BEEF-vdW predicts that monoclinic PdAu4Sn (space group C2/m, no. 12) has a formation energy of -0.12 eV/atom.
DFT-r2SCAN gives the (10-10) surface of Sr2Ni3CuSi2 (space group P3m1) (ending in half a plane of SrNiCu over SrNi2) an electron work function of 3.09 eV.